Crystal	System	Functional	Computed largest eigenvalue gap in the neighborhood of the Fermi level [eV]	Computed energy gap between occupied and unoccupied states [eV]
elpasolite Cs₂NaInBr₆	neutral vacancy on the Br sublattice (VBr), periodic cell with 30 atoms	HSE06 hybrid DFT	2.365	0.000